Computed values

Formula & Space group & Case & Method & Result \\
\hline
Sn3SiGe4 & Pmm2 & at 3 GPa & DFT (r2SCAN) & electronic DOS in a window of about ±0.2 eV centered on the Fermi energy 0.029 states/eV per atom \\
lanthanum nickel indium silicide (La$_{2}$Ni$_{4}$InSi$_{3}$) & P$\bar{4}$m2 & - & DFT (PBEsol) & electronic DOS in a window of about ±0.2 eV centered on the Fermi energy 0.705 states/eV per atom \\
intermetallic MoPt$_{3}$Cu$_{2}$ & P4/mmm & - & mBEEF & electronic DOS in a window of about ±0.2 eV centered on the Fermi energy 0.540 states/eV per atom \\
intermetallic MgTiCu$_{4}$ & F$\bar{4}$3m & - & SCAN & electronic DOS in a window of about ±0.2 eV centered on the Fermi energy 0.491 states/eV per atom \\
intermetallic BaCa$_{6}$ & R$\bar{3}$ & (10$\bar{1}$0) surface plane, 4.7 Å film & optPBE-vdW & electronic DOS in a window of about ±0.2 eV centered on the Fermi energy 1.957 states/eV per atom \\
intermetallic MnCoFe$_{2}$ & P4/mmm & - & WC & electronic DOS in a window of about ±0.2 eV centered on the Fermi energy 1.015 states/eV per atom; average v$_{F}$ 2.150 10⁵ m/s; near-E$_{F}$ spin polarization 15.19 %; max. atomic spin moment m$_{s}$ 2.342 μ_B \\
intermetallic CaLa$_{2}$Cu & P4mm & - & hybrid DFT (HSE06) & electronic DOS in a window of about ±0.2 eV centered on the Fermi energy 0.929 states/eV per atom; average v$_{F}$ 2.876 10⁵ m/s \\
intermetallic Pd$_{3}$Ag$_{2}$Sn & P2/m & (001) surface plane, 20.8 Å film & r2SCAN+SOC & electronic DOS in a window of about ±0.2 eV centered on the Fermi energy 0.322 states/eV per atom \\
intermetallic ScAu$_{4}$In & Cmmm & - & hybrid DFT (HSE06) & electronic DOS in a window of about ±0.2 eV centered on the Fermi energy 0.264 states/eV per atom \\
TaNbAu & P4/nmm & - & DFT (PBEsol) & electronic DOS in a window of about ±0.2 eV centered on the Fermi energy 0.707 states/eV per atom; shear modulus (VRH average) 54.17 GPa; Young's modulus E in the Hill approximation 149.4 GPa; C11 263.7 GPa; C12 182.4 GPa; C13 164.8 GPa \\
lead molybdenum fluoride (PbMoF$_{6}$) & R$\bar{3}$ & - & DFT (PBEsol) & electronic DOS in a window of about ±0.2 eV centered on the Fermi energy 0.932 states/eV per atom; near-E$_{F}$ spin polarization 100 %; max. atomic spin moment m$_{s}$ 1.679 μ_B \\
titanium silver carbide (Ti$_{2}$Ag$_{2}$C) & R$\bar{3}$m & - & LAK & electronic DOS in a window of about ±0.2 eV centered on the Fermi energy 0.422 states/eV per atom \\